Calculated properties

| Compound | Space group | System | Functional | Formation energy E_f [eV] |
|---|---|---|---|---|
| SrRu2Sb2 | I4/mmm | neutral Ru vacancy, Ru-rich | r2SCAN+rVV10 | 0.09 |